* Tl3NpI8 (thallium neptunium iodide) (space group C222, No. 21): r2SCAN+U g(E_F) 0.34 per eV per atom
* NiRuSb4 (nickel ruthenium antimonide) (space group P2/m, No. 10): r2SCAN g(E_F) 0.21 per eV per atom
* Y2RuPt intermetallic (space group P4/mmm, No. 123): r2SCAN g(E_F) 0.35 per eV per atom
* ZrVB4 (zirconium vanadium boride) (space group P6/mmm, No. 191): r2SCAN g(E_F) 0.30 per eV per atom
* SrRu4As12 (space group Im-3): r2SCAN g(E_F) 0.27 per eV per atom
* V6NiRu intermetallic (space group Pm-3, No. 200): r2SCAN g(E_F) 0.69 per eV per atom
* La6As5 (lanthanum arsenide) (space group C2/m, No. 12): r2SCAN+rVV10 g(E_F) 0.47 per eV per atom
* Y3NiIn3Ge2 (space group P-62m): r2SCAN g(E_F) 0.49 per eV per atom
* Ca2CuGa7 (space group P-4m2): r2SCAN g(E_F) 0.22 per eV per atom
* AsPdS (space group Pca21, No. 29): r2SCAN g(E_F) 0.53 per eV per atom
* Ba3Au4Sb4 (barium gold antimonide) (space group Immm, No. 71): r2SCAN+rVV10 g(E_F) 0.30 per eV per atom
* La2MgZn6 intermetallic (space group P-3m1, No. 164): r2SCAN g(E_F) 0.67 per eV per atom
* VRhGa2 intermetallic (space group P4/mmm, No. 123): r2SCAN g(E_F) 0.67 per eV per atom
* Mg2MnTi2S6 (magnesium manganese titanium sulfide) (space group C2/m, No. 12): r2SCAN g(E_F) 0.26 per eV per atom
* Sr3Au4Al2 (space group C2/m): r2SCAN g(E_F) 0.57 per eV per atom
* Y3Au2Zn2Si4 (space group Immm): r2SCAN g(E_F) 0.38 per eV per atom
* La3Pd3Bi4 intermetallic (space group I-43d, No. 220): r2SCAN+rVV10 g(E_F) 0.70 per eV per atom
* Zr5ZnSb3 (zirconium zinc antimonide) (space group P63/mcm, No. 193): r2SCAN g(E_F) 0.42 per eV per atom
* Fe4Co intermetallic (space group I4/m, No. 87): r2SCAN g(E_F) 0.46 per eV per atom
* La5Ga3 intermetallic (space group I4/mcm, No. 140): r2SCAN g(E_F) 0.82 per eV per atom
* CaRhPt intermetallic (space group Imma, No. 74): r2SCAN g(E_F) 0.48 per eV per atom
* Ba3Ni2Zn intermetallic (space group Pnma, No. 62): r2SCAN g(E_F) 0.57 per eV per atom
* MgWPt6 intermetallic (space group P4/mmm, No. 123): r2SCAN g(E_F) 0.50 per eV per atom
* Ba3In8Bi3 intermetallic (space group Immm, No. 71): r2SCAN+rVV10 g(E_F) 0.32 per eV per atom
* V12MoRu3 intermetallic (space group P4/mmm, No. 123): r2SCAN g(E_F) 0.65 per eV per atom
* Ca3YSe4 (space group Cmmm): r2SCAN+rVV10 g(E_F) 0.24 per eV per atom
* Ca2Ag3Zn intermetallic (space group Fmmm, No. 69): r2SCAN g(E_F) 0.48 per eV per atom
* HfNb2Zn6 intermetallic (space group R-3m, No. 166): r2SCAN g(E_F) 0.35 per eV per atom
* Zr6MnAl2 (space group P-62m): r2SCAN g(E_F) 0.88 per eV per atom
* Pd4In3Al (space group R3): r2SCAN g(E_F) 0.31 per eV per atom
* Y6ZnBi2 intermetallic (space group P-62m, No. 189): r2SCAN+rVV10 g(E_F) 0.38 per eV per atom
* LaCoSi2 (lanthanum cobalt silicide) (space group R-3m, No. 166): r2SCAN g(E_F) 0.42 per eV per atom